Simulation summary

TaWSe4 (space group #187) | rev-vdW-DF2 | volume of the unit cell (Z = 1): 128.1 Å³
Pd5Fe3 (space group #65) | r2SCAN | volume of the unit cell: 225.1 Å³ | number of atoms in the cell: 16 | volume per atom: 14.07 Å³
MgThH6 (space group #166) | r²SCAN+rVV10 | volume of the conventional unit cell (hexagonal axes): 228.0 Å³ | number of formula units Z: 3
Bi2InBa (space group #123) | r²SCAN+rVV10 | unit cell volume (Z = 1): 130.3 Å³ | volume per atom: 32.58 Å³
trititanium aluminide (Ti3Al) (space group #194) | r2SCAN | unit cell volume (Z = 2): 132.5 Å³
Cr4AgZnTe2Se6 (space group R3m) | PET-OMat-S (machine-learned potential) | cell volume V (hexagonal axes): 958.2 Å³ | number of atoms in the cell: 42 | volume per atom: 22.81 Å³
Co3Pt2Fe3 (space group R-3m) | PBEsol | unit-cell volume (hexagonal axes, Z = 3): 294.2 Å³
PtIr2Zr (space group #123) | HSE06 | unit cell volume: 62.01 Å³ | number of formula units Z: 1 | volume per atom: 15.50 Å³
SrLi2SiSe4 (space group #121) | r2SCAN | unit cell volume: 379.5 Å³ | number of formula units Z: 2
Al4Bi2O9 (space group #55) | PET-OMAD-S (machine-learned potential) | unit-cell volume: 357.6 Å³ | number of formula units Z: 2
In3CuNiPdY3 (space group #174) | SevenNet-0 (machine-learned potential) | unit cell volume: 190.7 Å³ | number of atoms in the cell: 9
ZrTi2Se5Te (space group #156) | rev-vdW-DF2 | volume of the unit cell: 211.9 Å³ | number of formula units Z: 1